[r2SCAN+rVV10] Sc₂Te₃ (P-1): n-type DOS effective mass = 2.1 m_0, conduction-band effective DOS at 300 K = 7.8e+19 cm⁻³, E_CB2 − E_CB1 = 0.03 eV, mh* = 0.32 m_0, mh* (DOS) = 0.46 m_0, Nv at 300 K = 7.9e+18 cm⁻³
[DFT (r2SCAN)] LaO(O₂) (Cmcm) (remark: the magnetic order is undecided): magnetic moment = 0.00 μ_B/atom
[DFT (r2SCAN)] ScGa₂ (Imma): plasma frequency ωp = 4.4 eV, Fermi velocity vF (rms) = 0.49 ×10⁶ m/s, spin-summed density of states at the Fermi energy = 0.54 per eV per atom, electron–phonon mass-enhancement parameter λ = 0.42, transport electron-phonon coupling constant = 0.46, phonon energy ħω where cumulative λtr(ω) reaches λtr/2 = 18 meV
[CHGNet 0.3.0 (machine-learned potential)] Fe7Al2 (P-3m1), at 6 GPa: lowest optical-branch frequency at the BZ center (negative for an imaginary mode) = 76.62 cm^-1